First-principles data

Cu3Ni(OH)6Cl2 (space group R-3m) | r2SCAN+U | constant-volume heat capacity at 50 K: 49 J/(mol K) | constant-volume heat capacity at 100 K: 121 J/(mol K) | constant-volume heat capacity at 200 K: 218 J/(mol K) | constant-volume heat capacity at 298 K: 277 J/(mol K) | constant-volume heat capacity at 600 K: 355 J/(mol K) | constant-volume heat capacity at 1000 K: 391 J/(mol K)
a-S₄₀Ge₃₀Se₂₀P₁₀ | r2SCAN+rVV10 (remark: a learned potential made the glass) | phonon contribution to the entropy at 300 K: 3.93 k_B per atom | zero-point vibrational energy (ZPVE): 38.9 meV per atom
CaGeTe₂ (space group No. 6) | r2SCAN+rVV10, harmonic | edge wavenumber ratio ν_high/ν_low for the first gap in the r2SCAN lattice vibration spectrum (1 in the absence of a gap): 1 | zero-point energy (r2SCAN): 21.6 meV per atom | r²SCAN-calculated S_vib at 298 K: 172.0 J/(mol K)
CoCuMnSe₃ (space group No. 11) | r2SCAN+rVV10 | energy above the hull (EAH): 133 meV per atom | cohesive energy per atom: 3.84 eV per atom | density of states at the Fermi energy: 0.32 per eV per atom | bare electronic specific heat coefficient γ: 4.50 mJ/(mol K²) | calculated density: 5.76 g/cm³
K2US3 (space group C2/m) | r2SCAN+rVV10 | energy above the hull (EAH): 0.0 meV per atom | cohesive energy per atom: 4.59 eV per atom | density of states at the Fermi energy: 0.14 per eV per atom | bare electronic specific heat coefficient γ: 1.98 mJ/(mol K²) | calculated density: 4.19 g/cm³ | formation energy E_f calculated with spin–orbit coupling (SOC): -1.756 eV per atom
GdZn₁₂ (space group No. 139) | DFT (r2SCAN) | energy above the hull (EAH): 6 meV per atom | cohesive energy per atom: 1.88 eV per atom | density of states at the Fermi energy: 0.18 per eV per atom | bare electronic specific heat coefficient γ: 5.5 mJ/(mol K²) | calculated density: 7.93 g/cm³
ZrNi7 (space group P-6m2), on the lattice of TaNi7 | PBEsol+DMFT | Sommerfeld coefficient: 55.264 mJ/(mol K²)
Ge₂NiRh (space group No. 31) | DFT (r2SCAN) | energy above the hull (EAH): 0.0 meV per atom | cohesive energy per atom: 4.88 eV per atom | density of states at the Fermi energy: 0.30 per eV per atom | bare electronic specific heat coefficient γ: 2.84 mJ/(mol K²) | calculated density: 8.89 g/cm³
FeMn₃O₈ (space group No. 186) | r2SCAN+U | constant-volume heat capacity at 50 K: 13 J/(mol K) | constant-volume heat capacity at 100 K: 54 J/(mol K) | constant-volume heat capacity at 200 K: 150 J/(mol K) | constant-volume heat capacity at 298 K: 210 J/(mol K) | constant-volume heat capacity at 600 K: 272 J/(mol K) | constant-volume heat capacity at 1000 K: 289 J/(mol K)
Co₁₆Si₇Ti₆ (space group No. 225) | DFT (r2SCAN) | energy above the hull (EAH): 69 meV per atom | cohesive energy per atom: 5.24 eV per atom | density of states at the Fermi energy: 0.51 per eV per atom | bare electronic specific heat coefficient γ: 35.1 mJ/(mol K²) | calculated density: 6.97 g/cm³
CoGaMn (space group No. 156) | r2SCAN, quasi-harmonic to first order, at constant pressure, with the electrons' part, if any | r2SCAN isobaric heat capacity at 300 K: 72.0 J/(mol K)
ordered Ba₀.₂₅Sr₀.₇₅Ag (space group No. 6) | DFT (r2SCAN) | energy above the hull (EAH): 4 meV per atom | cohesive energy per atom: 2.64 eV per atom | density of states at the Fermi energy: 0.56 per eV per atom | bare electronic specific heat coefficient γ: 2.66 mJ/(mol K²) | calculated density: 5.27 g/cm³
Al₃NiRh₄ (space group No. 123) | DFT (r2SCAN) | energy above the hull (EAH): 5 meV per atom | cohesive energy per atom: 5.53 eV per atom | density of states at the Fermi energy: 0.23 per eV per atom | bare electronic specific heat coefficient γ: 4.40 mJ/(mol K²) | calculated density: 8.78 g/cm³
antiperovskite BiCa₃N | DFT (r2SCAN) | mean coefficient of linear thermal expansion at T = 300 K: 12.77 ppm/K | thermodynamic Grüneisen parameter γ_th at 300 K: 1.412 | heat capacity C_p at 300 K: 115.75 J/(mol K) | S at 298.15 K: 157.65 J/(mol K)
Cl₆Cs₂Cu₂K (space group No. 12) | r2SCAN+U+rVV10 | energy above the hull (EAH): 64 meV per atom | density of states at the Fermi energy: 0.55 per eV per atom | bare electronic specific heat coefficient γ: 14.2 mJ/(mol K²) | calculated density: 3.13 g/cm³
CoCuSn₂ (112̄0) surface (space group No. 187), 4.0 Å slab | PBEsol+DMFT | Sommerfeld coefficient: 10.612 mJ/(mol K²)
Au₂PdTe₄ (space group No. 74) | r2SCAN+rVV10 | energy above the hull (EAH): 108 meV per atom | cohesive energy per atom: 3.24 eV per atom | density of states at the Fermi energy: 0.52 per eV per atom | bare electronic specific heat coefficient γ: 8.54 mJ/(mol K²) | calculated density: 8.83 g/cm³ | formation energy E_f calculated with spin–orbit coupling (SOC): -0.089 eV per atom
Al₂Ir₂MnPdTi₂ (space group No. 115) | PBEsol+DMFT | Sommerfeld coefficient: 7.520 mJ/(mol K²)
AgTiZr₂ (space group No. 131) | PBEsol+DMFT | Sommerfeld coefficient: 17.232 mJ/(mol K²)
PdS (space group No. 131) | PBEsol+DMFT | Sommerfeld coefficient: 0.254 mJ/(mol K²)
Co₃Cu (space group No. 166) | DFT (r2SCAN) | energy above the hull (EAH): 71 meV per atom | cohesive energy per atom: 4.45 eV per atom | density of states at the Fermi energy: 0.70 per eV per atom | bare electronic specific heat coefficient γ: 6.60 mJ/(mol K²) | calculated density: 9.11 g/cm³
NiRhRuV (space group No. 47) | DFT (r2SCAN) | energy above the hull (EAH): 22 meV per atom | cohesive energy per atom: 5.52 eV per atom | density of states at the Fermi energy: 0.65 per eV per atom | bare electronic specific heat coefficient γ: 6.12 mJ/(mol K²) | calculated density: 10.34 g/cm³
Fe₉Hf₂Sc (space group No. 166), (0001) in-plane biaxial strain of +4.5%, no out-of-plane cell relaxation | PBEsol+DMFT | Sommerfeld coefficient: 233.8 mJ/(mol K²)
TaMoAsP (space group Imm2), +0.75% uniaxial strain along [100] | PBEsol+DMFT | Sommerfeld coefficient: 3.648 mJ/(mol K²)
Cl₆Cs₂Th (space group No. 164) | r2SCAN+rVV10 | constant-volume heat capacity at 50 K: 121.5 J/(mol K) | constant-volume heat capacity at 100 K: 173.7 J/(mol K) | constant-volume heat capacity at 200 K: 207.0 J/(mol K) | constant-volume heat capacity at 298 K: 216.0 J/(mol K) | constant-volume heat capacity at 600 K: 222.3 J/(mol K) | constant-volume heat capacity at 1000 K: 224.1 J/(mol K)
GaRhSc (space group No. 62) | DFT (r2SCAN) | energy above the hull (EAH): 27 meV per atom | cohesive energy per atom: 5.03 eV per atom | density of states at the Fermi energy: 0.65 per eV per atom | bare electronic specific heat coefficient γ: 4.62 mJ/(mol K²) | calculated density: 7.11 g/cm³
P₂Se₃SnY₆ (space group No. 12) | DFT (r2SCAN) | energy above the hull (EAH): 30 meV per atom | cohesive energy per atom: 5.36 eV per atom | density of states at the Fermi energy: 0.32 per eV per atom | bare electronic specific heat coefficient γ: 9.0 mJ/(mol K²) | calculated density: 5.31 g/cm³ | formation energy E_f calculated with spin–orbit coupling (SOC): -1.828 eV per atom
GaGe₄ReRu₂ (space group No. 118) | r2SCAN, harmonic, at constant volume | harmonic heat capacity C_V at 298 K (r2SCAN): 185.6 J/(mol K)
AgMgSc₃ (space group No. 63) | DFT (r2SCAN) | energy above the hull (EAH): 46 meV per atom | cohesive energy per atom: 3.42 eV per atom | density of states at the Fermi energy: 0.72 per eV per atom | bare electronic specific heat coefficient γ: 8.50 mJ/(mol K²) | calculated density: 4.01 g/cm³
double perovskite Ca₂MnO₆W | r2SCAN+U | vib. entropy (50 K): 11 J/(mol K) | vib. entropy (100 K): 49 J/(mol K) | vib. entropy (200 K): 134 J/(mol K) | vib. entropy (298 K): 205 J/(mol K) | vib. entropy (600 K): 358 J/(mol K) | vib. entropy (1000 K): 480 J/(mol K)
NiO₃Se (space group No. 62) | r2SCAN+U | constant-volume heat capacity at 50 K: 11.5 J/(mol K) | constant-volume heat capacity at 100 K: 38.5 J/(mol K) | constant-volume heat capacity at 200 K: 76.0 J/(mol K) | constant-volume heat capacity at 298 K: 95.0 J/(mol K) | constant-volume heat capacity at 600 K: 115.5 J/(mol K) | constant-volume heat capacity at 1000 K: 121.0 J/(mol K)
NiSc (space group No. 63) | PBEsol+DMFT | Sommerfeld coefficient: 3.828 mJ/(mol K²)